Calculated properties

At the r2SCAN+rVV10 level, Zr3O in R-3c, no. 167 shows a unit-cell volume (hexagonal axes) of 428.2 Å³ and a number of formula units Z of 6.
According to MACE-MPA-0+D3(BJ) (machine-learned potential), In2TeSe in P-3m1 has a cell volume V of 261.4 Å³ and a number of formula units Z of 2.